DFT results

crystal  space group  method  result
InAlPAs  Pmm2  LDA  conventional cell volume 93.44 Å³; number of formula units Z 1
SiO2  I4_1/amd  BKS (force field)  conventional cell volume (12 atoms) 98.37 Å³